Computed values

r2SCAN run on intermetallic CsKInBi in R3m finished: elastic stiffness constant C13 = 7.42 GPa, elastic stiffness constant C33 = 14.76 GPa, elastic stiffness constant C44 = 10.06 GPa, Hill-averaged Poisson ratio = 0.296, longitudinal wave velocity of the polycrystalline aggregate = 1.907 km/s, polycrystalline transverse sound velocity = 1.028 km/s
r²SCAN with HSE06 band edges run on silver selenite in P21/c, N dopant on an O site, site 4e at 0.31 0.22 0.81, in equilibrium with the phases into which the crystal would decompose finished: formation energy with the Fermi level at midgap = 3.48 eV
r²SCAN+rVV10 run on Ge3Ir2S3 in R-3 finished: magnetic moment = 0.00 μ_B/atom
HSE06 run on Cs2UI4F2 in C2/m finished: maximum absolute local magnetic moment on U (atomic-sphere integration) = 1.57 Bohr magnetons
HSE06 run on cerium titanium oxide CeTi2O6 in C2/c finished: calculated smallest direct gap = 3.26 eV; vs experiment: CeTi2O6 (C2/m): band gap = 2.7 eV
r2SCAN run on blue gold (AuIn2) finished: elastic stiffness constant C33 = 91.8 GPa, elastic stiffness constant C44 = 24.8 GPa, elastic stiffness constant C66 = 24.8 GPa
HSE06+SOC run on tellurium trioxide in Pnna, conduction electrons finished: Seebeck coefficient α for a doping density of 1e+18/cm³ at 900 K = -534 μV/K, Seebeck coefficient α for a doping density of 1e+19/cm³ at 900 K = -337 μV/K, Seebeck coefficient α for a doping density of 1e+20/cm³ at 900 K = -156 μV/K
r²SCAN+rVV10 run on Cd2ZnS3 in Cmc21, temperature: 300 finished: κph ∥ c (300 K, BTE, r2SCAN) = 8.14 W/m-K
r2SCAN run on scandium platinum germanide Sc6Pt5Ge in P2/m finished: scandium 3d occupation number per atom = 1.8, centre of gravity of the occupied Sc 3d states with respect to the Fermi energy = -2.88 eV, platinum 5d occupation number per atom = 9.0, centre of gravity of the occupied Pt 5d states with respect to the Fermi energy = -3.77 eV, germanium 4s occupation number per atom = 1.5, centre of gravity of the occupied Ge 4s states with respect to the Fermi energy = -8.97 eV
r2SCAN run on rock-salt lead telluride in Fm-3m finished: heat of formation = -0.50 eV/atom; vs experiment: formation enthalpy = -70.3 kJ/mol
HSE06 run on ScIn(BO3)2 in R-3 finished: calculated bandgap = 5.98 eV
rVV10 run on intermetallic ScTi4Cu in P4/mmm finished: heat of formation = -0.01 eV/atom
r²SCAN, from the optical spectrum run on copper tin sulfide CuSn4S8 in F-43m finished: intraband plasma energy ħω_p = 2.62 eV
r2SCAN run on LaY2Al9 in R-3m finished: distance between nearest aluminum atoms = 2.71 Å, NN Y–Al separation = 3.19 Å, NN La–Al separation = 3.24 Å
r²SCAN+rVV10 run on V1.25Mn0.75O5 in Pmmn, random alloy finished: V/N = 12.3 Å^3/atom
r²SCAN+U run on manganese metasilicate clinopyroxene finished: √⟨u_a²⟩ of Mn at 298 K = 0.088 Å, u_rms(Mn) along b at 298 K = 0.091 Å, root-mean-square displacement of manganese along the c axis at 298 K = 0.082 Å, √⟨u_a²⟩ of Si at 298 K = 0.066 Å, u_rms(Si) along b at 298 K = 0.077 Å, root-mean-square displacement of silicon along the c axis at 298 K = 0.066 Å
r2SCAN run on intermetallic Y4RhPt3 in Pmm2 finished: principal component of the electric field gradient at the rhodium site = -4.06 ×10²¹ V/m², ηQ(Rh) = 0.42
r2SCAN run on calcium copper phosphide CaCu4P2 in Cmmm finished: mass density = 5.92 g/cm³, E_hull (compound itself excluded from the hull) = 58 meV/atom, energy of cohesion = 3.95 eV/atom, DOS at EF = 0.27 per eV per atom
r2SCAN run on intermetallic Rh2PtZn in Cm finished: ratio of absorption cross-section to particle volume for a small sphere suspended in water at wavelengths of 400 to 700 nm = 11 μm²/μm³, ratio of absorption cross-section to particle volume for a small sphere suspended in water at wavelengths of 700 to 1350 nm = 2.8 μm²/μm³
r²SCAN+rVV10 run on tin molybdenum oxide SnMoO2 in C2/m, (001) face, a half layer of Sn termination above O finished: work function Φ = 3.92 eV
r²SCAN+rVV10 run on bismuth indium sulfide Bi2In3S7 in Cmc21 finished: bismuth phonon band centre = 72 1/cm, indium phonon band centre = 101 1/cm, sulfur phonon band centre = 197 1/cm
r2SCAN run on scandium nickel arsenide Sc2Ni5As3 in Cmc21 finished: plasma energy = 2.38 eV, square root of the mean-square Fermi velocity = 2.29 ×10⁵ m/s, ρ0 × λ = 21.9 ×10⁻¹⁶ Ω m², minimum plasma frequency = 1.85 eV, maximum plasma energy ħω_p = 3.09 eV, best-axis ρλ = 13.8 ×10⁻¹⁶ Ω m²
r2SCAN run on lanthanum scandium sulfide LaSc3S6 in P21/m finished: ion-clamped dielectric constant = 7.59, ε_ionic = 11.3, real part of the refractive index = 2.76, optical birefringence = 0.053, R (below Eg) = 0.219, clamped-ion polarisability = 34.8 Å³ per formula unit
HSEsol run on MoIrCo5Al in Amm2, -1.5% biaxial strain in the (100) plane, other dimensions held (remark: doubtful: the average over energy may be far from the value at the Fermi level itself, and can even change the other way) finished: mean density of states in a window of roughly ±0.2 eV centred on EF = 0.499 states/eV per atom